DFT results

| compound | symmetry | case | theory | remark | net magnetization [μB/atom] | measured |
|---|---|---|---|---|---|---|
| NiTi2(PO4)3 | R-3c | - | r2SCAN+U | - | 0.17 | - |
| SmNiRuGe₂ | I4̄m2 | external pressure of 1.5 GPa | DFT (r2SCAN) | doubtful: the cells may be in different spin or electronic states, so their differences needn't come from the stated change | 1.15 | - |
| Ti₃CoS₆ | R3 | 45% unlike-species pairs, R3 ordering | hybrid DFT (HSE06) | doubtful | 0.17 | Ti3CoS6 (phase not stated): saturation moment per atom = 0.05 μB (saturation moment, per intercalated metal atom) |
| Na₂ThPuTe₄ | P2/m | - | r2SCAN+rVV10 | - | 0.74 | - |
| Tl2Au2UTe4 | C2/m | - | r2SCAN+rVV10 | - | 0.00 | - |
| Co₃Ge₂ | Pnma | - | DFT (r2SCAN) | - | 0.00 | - |
| TiNiPt₅ | P4/mmm | - | HSE12 | - | 0.41 | - |
| YFeCd₅ | P4/mmm | - | hybrid DFT (HSE06) | not the ground state | 0.00 | - |
| Gd8Rh5C12 | C2/m | - | DFT (r2SCAN) | - | 0.00 | - |
| TbLu3Br6 | P2/m | - | r2SCAN+rVV10 | 4f moments left out | 0.00 | - |
| Sr₃CoPtO₆ | C2/c | - | r2SCAN+U | - | 0.27 | - |
| Cs₃Mg₂H₇ | P2₁/m | - | DFT (r2SCAN) | - | 0.00 | - |
| Rb2LiUTe4 | P2/m | - | r2SCAN+rVV10 | - | 0.00 | - |
| BaHoAgS3 | C2/m | - | hybrid DFT (HSE06) | 4f moments left out | 0.00 | - |
| CaLaAgSeS₂ | R3m | - | DFT (r2SCAN) | - | 0.00 | - |
| LiFeI₄ | P2/m | spin-polarized, FM | hybrid DFT (HSE06) | - | 0.83 | - |